Simulation summary

r2SCAN+rVV10 predicts that Zn2ICl (space group P3m1) has a density of 4.48 g/cm³, an energy above competing phases of 164 meV/atom and a cohesive energy of 2.16 eV/atom.

r2SCAN+rVV10 gives monoclinic AgCrFeO<sub>5</sub> (space group C2/c) a density of 5.15 g/cm³, an energy above competing phases of 39 meV/atom and a cohesive energy of 4.73 eV/atom.

DFT-r2SCAN predicts that monoclinic BCsSe<sub>2</sub> (space group C2/c) has a density of 4.18 g/cm³, an energy above competing phases of 25 meV/atom and a cohesive energy of 3.77 eV/atom.

r2SCAN+rVV10 predicts that orthorhombic AgKO (space group Ibam) has a density of 4.64 g/cm³, an energy above competing phases of 49 meV/atom and a cohesive energy of 3.15 eV/atom. As measured, AgKO (tetragonal, I-4) has a density of 4.04 g/cm³ (X-ray density).

DFT-r2SCAN predicts that orthorhombic AgSbYb (space group Pnma) has a density of 9.17 g/cm³, an energy above competing phases of -24 meV/atom, a cohesive energy of 3.25 eV/atom and a states at Fermi level of 0.31 per eV per atom.

r2SCAN+D4 gives orthorhombic HgI<sub>2</sub> (space group Pmn2<sub>1</sub>) a density of 6.16 g/cm³ and an energy above competing phases of 14 meV/atom. Measurements on HgI2 (α, tetragonal, red, P42/nmc) find a density of 6.36 g/cm³ (293 K).

DFT-r2SCAN predicts that cubic AgLi<sub>2</sub>Sn (space group F-43m) has a density of 5.70 g/cm³, a cohesive energy of 2.69 eV/atom and a states at Fermi level of 0.26 per eV per atom.

DFT-PBEsol gives NbMo3Co3 (space group P-6m2) a density of 10.00 g/cm³ and a states at Fermi level of 0.87 per eV per atom.

DFT-r2SCAN predicts that tetragonal BiF<sub>4</sub>Tl (space group P4/mmm) has a density of 7.70 g/cm³, an energy above competing phases of 39 meV/atom and a cohesive energy of 3.67 eV/atom.

DFT-r2SCAN gives monoclinic BCuNi<sub>2</sub>O<sub>5</sub> (space group P2/m) a density of 5.52 g/cm³, an energy above competing phases of 22 meV/atom, a cohesive energy of 5.19 eV/atom and a states at Fermi level of 0.15 per eV per atom.

r2SCAN+U predicts that rhombohedral Cr<sub>4</sub>F<sub>12</sub>Li<sub>3</sub> (space group R-3) has a density of 3.39 g/cm³ and an energy above competing phases of 50 meV/atom.

DFT-PBE predicts that orthorhombic CdCsTbTe<sub>3</sub> (space group Cmcm) has a density of 5.54 g/cm³ and an energy above competing phases of -16 meV/atom. Experiment gives it a density of 5.883 g/cm³ (orthorhombic, calculated from X-ray cell).